Simulation summary

Be3Fe in Pm-3m; DFT-PBE; volumetric mass density: 4.03 g/cc; signed distance to the hull of all other phases (positive above): 3 meV atom⁻¹; crystal binding energy relative to isolated atoms: 4.23 eV/atom; density of states at the Fermi energy: 0.28 per eV per atom
FeMn2SbO6 in R3; DFT-PBE; volumetric mass density: 5.58 g/cc; signed distance to the hull of all other phases (positive above): 115 meV atom⁻¹; crystal binding energy relative to isolated atoms: 4.77 eV/atom [experiment: FeMn2SbO6 (ilmenite type, R-3): density 5.63 g/cm³]